Q: What does r2SCAN meta-GGA give for argentic oxide [P42/mmc]?
A: The cell volume V is 58.07 Å³, the number of atoms in the cell is 4 and the volume per atom is 14.52 Å³.